Calculated properties

Calculations on Sr3As2O (space group Pbam, No. 55) with r2SCAN+rVV10 shifted to the HSE06 gap yield a refractive index at long wavelengths of 2.62, an electronic permittivity of 6.87, a refractive index at 589 nm of 2.97, a birefringence at long wavelengths of 0.193, a birefringence at 589 nm of 0.319 and an onset of direct absorption at 1 per μm of 1.75 eV. Calculations on C12H16ClN5O2S (space group P-1, No. 2) with r2SCAN+rVV10 shifted to the HSE06 gap yield a refractive index at 589 nm (at 32° from b) of 1.57, a refractive index at 589 nm (at 37° from a) of 1.86 and a refractive index at 589 nm (at 16° from c) of 2.11. Calculations on interstitial O (O_i) in CaMg3(CO3)4 (space group R32, No. 155) (in the growth limit that most favours this defect) with r2SCAN with HSE06 band edges (remark: further charges may be stable) yield a formation energy with Fermi level at valence band top (charge 0) of 3.60 eV, a formation energy with Fermi level at valence band top (charge -1) of 5.96 eV and a formation energy with Fermi level at valence band top (charge -2) of 9.21 eV. With DFT-r2SCAN, we obtain for MnRhAl2 (space group P4/mmm, No. 123) a colour CIELAB (L*) of 73, a colour CIELAB (a*) of 3, a colour CIELAB (b*) of 3 and a colour CIELAB (C*) of 4.